Calculated properties

1. Lu3Fe2Ge7 (lutetium iron germanide) [Cmmm, No. 65]: r2SCAN total magnetic moment 0.00 μB/formula unit
2. Al4B6O15 [R3, No. 146]: r2SCAN total magnetic moment 0.00 μB/formula unit
3. Pb2CdRuO6 [P21/c]: r2SCAN total magnetic moment 2.0 μB/formula unit
4. CsTiI3 (cesium titanium iodide) [P6_3/mmc, No. 194]: PBEsol+SOC (remark: other calculations of this phase find no net moment) total magnetic moment 1.40 μB/formula unit
5. Pt-Al-Sn compound Pt15AlSn4 [P4/mmm, No. 123]: r2SCAN total magnetic moment 0.00 μB/formula unit
6. La3YMn4Si4 (lanthanum yttrium manganese silicide) [P4mm, No. 99]: r2SCAN total magnetic moment 0.00 μB/formula unit
7. RbCoInF6 [Imma]: r2SCAN total magnetic moment 0.00 μB/formula unit
8. NaCu2O3 (sodium copper oxide) [Cmmm, No. 65]: PBE total magnetic moment 0.00 μB/formula unit
9. CeMnSi2 [Cmcm]: r2SCAN total magnetic moment 0.00 μB/formula unit
10. CaThBr6 [Pmma]: r²SCAN+rVV10 total magnetic moment 0.00 μB/formula unit
11. NaInBr2 (sodium indium bromide) [R-3m, No. 166]: r²SCAN+rVV10 total magnetic moment 0.00 μB/formula unit
12. CdHPO3 [R-3]: r2SCAN total magnetic moment 0.00 μB/formula unit